Calculated properties

- C40 chromium disilicide: DFT (r2SCAN) magnetic moment 0.0 Bohr magnetons per atom
- MgAlF5 (space group No. 71): DFT (r2SCAN) magnetic moment 0.0 Bohr magnetons per atom
- Mn3PtZn (space group P212121): DFT (r2SCAN) magnetic moment 0.0 Bohr magnetons per atom
- LiSn (space group No. 10): DFT-PBE magnetic moment 0.0 Bohr magnetons per atom
- Cs2HgMnCl6 (space group No. 225): r2SCAN+U+rVV10 magnetic moment 0.0 Bohr magnetons per atom
- ZrTaRu2 (space group No. 225): DFT (r2SCAN) (remark: the magnetic order is undecided) magnetic moment 0.1 Bohr magnetons per atom
- Ba3SrTa2O9 (space group No. 150): DFT (r2SCAN) magnetic moment 0.0 Bohr magnetons per atom
- Na2Ti2Sb2O (space group No. 139): DFT (r2SCAN) magnetic moment 0.0 Bohr magnetons per atom